Simulation summary

According to MACE-MPA-0 (machine-learned potential), Al3Ga5N7Sb (P3m1, #156) has a cell volume (16 atoms) of 206.9 Å³.

According to r2SCAN+rVV10, ErDy3Na4Se8 (R-3m, #166) has a unit-cell volume (hexagonal axes, Z = 3) of 1195 Å³.

At the PBEsol level, Cu3Ni2 (Immm, #71) shows a unit cell volume of 108.7 Å³ and a number of atoms in the cell of 10.

According to PBEsol, Li2AgF3 (Immm) has a volume of the conventional unit cell of 129.2 Å³ and a number of formula units Z of 2.

At the HSE06 level, ilmenite-type lithium niobate shows a unit cell volume (hexagonal axes) of 334.5 Å³ and a number of atoms in the cell of 30.

According to PET-MAD-S 1.6 (machine-learned potential), CuAu-ordered Ga2SbAs (P-4m2) has a conventional cell volume of 103.1 Å³ and a number of atoms in the cell of 4.

At the PBEsol level, ZrInN2 (P4/mmm) shows a unit-cell volume (Z = 1) of 49.73 Å³.

At the r2SCAN level, Ca6Ag2S (P21/c) shows a volume of the unit cell of 567.2 Å³ and a number of atoms in the cell of 18.

According to PBE+D3(BJ), Ga2TeSe (P3m1) has a conventional cell volume (8 atoms) of 216.9 Å³.

At the r2SCAN level, ZnSc2N (P63/mmc, #194) shows a conventional cell volume of 126.1 Å³ and a number of formula units Z of 2.

At the PET-OMAD-S (machine-learned potential) level, ScLuB2O6 (R-3, #148) shows a unit cell volume (hexagonal axes) of 322.4 Å³ and a number of formula units Z of 3.

According to SevenNet-0 (machine-learned potential), Bi2ZnK2Cs2 (R-3m, #166) has a volume of the unit cell (hexagonal axes) of 1119 Å³ and a number of atoms in the cell of 21.

According to r2SCAN, CdHgTe2 (P3m1, #156) has a conventional cell volume of 141.6 Å³, a number of formula units Z of 1 and a volume per atom of 35.41 Å³.

At the MS-PBEl level, Y3Cd2Ag (P4/mmm) shows a cell volume of 153.1 Å³ and a number of formula units Z of 1.

At the r2SCAN+rVV10 level, thallium selenite (C2/m, #12) shows a unit cell volume of 486.0 Å³ and a number of atoms in the cell of 24.

At the r2SCAN level, GeSnO4 (Cc) shows a conventional cell volume (24 atoms) of 449.2 Å³.

At the SCAN level, A15 trimolybdenum silicide shows a unit cell volume of 116.2 Å³ and a number of formula units Z of 2.

At the rev-vdW-DF2 level, gallium nitride (P-6m2, #187) shows a volume of the unit cell of 54.72 Å³ and a number of atoms in the cell of 4.

According to SevenNet-0 (machine-learned potential), AlGaSe3 (Cc, #9) has a volume of the conventional unit cell of 521.8 Å³ and a number of formula units Z of 4.

At the HSE06 level, AlBa2LiS4 (P21/m, #11) shows a unit cell volume of 397.8 Å³ and a number of atoms in the cell of 16.

According to r2SCAN, Cs2TiF2I4 (C2/m) has a cell volume V of 715.4 Å³ and a number of formula units Z of 2.

At the PET-OMat-S (machine-learned potential) level, NiPtCo5Fe7 (P4mm, #99) shows a volume of the conventional unit cell of 165.6 Å³ and a number of formula units Z of 1.

At the PBEsol level, Cr4HfC5 (R-3m, #166) shows a unit-cell volume (hexagonal axes, 30 atoms) of 271.1 Å³.

According to r2SCAN, half-Heusler BiNiMg has a volume of the conventional unit cell of 238.3 Å³ and a number of atoms in the cell of 12.